tetragonal Zn3Ge7P6 (P-4m2); r2SCAN meta-GGA; conventional cell volume (16 atoms) 329.9 Å³
Li2ZnAsS4 (I-42m); PET-OMAD-S (machine-learned potential); conventional cell volume 321.5 Å³; number of formula units Z 2
orthorhombic TaW2Al (Immm); r2SCAN meta-GGA; conventional cell volume 128.4 Å³; number of formula units Z 2
tetragonal GdCo4B4 (P42/nmc); r2SCAN meta-GGA; conventional cell volume (18 atoms) 174.6 Å³; volume per atom 9.700 Å³
cubic BaMoO3; r2SCAN meta-GGA; conventional cell volume 65.93 Å³; number of formula units Z 1
rhombohedral NaLi6BiO6 (R-3m); r2SCAN meta-GGA; conventional cell volume (hexagonal axes, Z = 3) 436.4 Å³
orthorhombic Be2SnZn2S5 (Imm2); HSE06 hybrid DFT; conventional cell volume (20 atoms) 383.2 Å³
orthorhombic ordered SrSe0.25Te0.75 (Cmmm); HISS+SOC; conventional cell volume (16 atoms) 571.7 Å³
Yb2O3 (Pmma); r2SCAN+rVV10; conventional cell volume (10 atoms) 140.0 Å³
rhombohedral Ti2PtNiGe2 (R3m); MACE-MPA-0 (machine-learned potential); conventional cell volume (hexagonal axes, Z = 3) 300.5 Å³
HfAsO4F (C2/m); HSE06 hybrid DFT; conventional cell volume (Z = 4) 357.4 Å³
orthorhombic Y2PtSi (Amm2); HISS; conventional cell volume (8 atoms) 178.1 Å³
antiperovskite Sc3InN (Pm-3m); DFT-LDA; conventional cell volume 83.36 Å³; number of atoms in the cell 5
triclinic Co2FeCl7 (P1); r2SCAN+U; conventional cell volume 464.2 Å³; number of atoms in the cell 20
Be2Si (Fm-3m); r2SCAN meta-GGA; conventional cell volume 147.4 Å³; number of atoms in the cell 12
LaVN2 (P4/mmm); PET-OMat-S (machine-learned potential); conventional cell volume 54.90 Å³; number of formula units Z 1; volume per atom 13.72 Å³
tetragonal ordered GaP0.4As0.6 (I-4m2); r2SCAN meta-GGA; conventional cell volume (20 atoms) 434.0 Å³
Cd3HgSeTe3 (Cm); r2SCAN meta-GGA; conventional cell volume (16 atoms) 539.2 Å³
trigonal Ga4NAs3 (P3m1); PET-OMat-S (machine-learned potential); conventional cell volume 165.5 Å³; number of formula units Z 1; volume per atom 20.68 Å³
CrB-type nickel monoboride; r2SCAN meta-GGA; conventional cell volume 63.18 Å³; number of atoms in the cell 8
rock salt lanthanum phosphide; PBE+D3; conventional cell volume (8 atoms) 214.6 Å³
trigonal Zr2S2SeTe (P3m1); PBE+D3(BJ); conventional cell volume 147.0 Å³; number of formula units Z 1; volume per atom 24.51 Å³
cubic AgCu3TiS4 (P-43m); r2SCAN+rVV10; conventional cell volume 166.0 Å³; number of formula units Z 1
orthorhombic cadmium ferrite (Imma); DFT (PBEsol); conventional cell volume (Z = 4) 317.1 Å³